Computed values

Formula  Space group  System  Method  Remark  Result
MgZn4Se2Te3  C2/m  at 1.5 GPa  DFT-PBEsol  -  volume 21.1 Å³ per atom
Cu6Sn5(100)/KTaO3(110) interface  -  -  r²SCAN+rVV10 with HSE06 band edges  this method failed a lab check: a barrier's change between two metals on one substrate  electron barrier -0.22 eV; hole barrier 3.65 eV
LaTiTaO6  Pna21  -  DFT-r2SCAN  -  largest shear thickness coupling k2 1.5 %; largest clamped film e31f 1.13 C/m²; largest harvesting figure 3.0 GPa
NaPuWMoO8  I-4  -  r²SCAN+U  -  energy above hull 2 meV/atom; density 7.01 g/cm³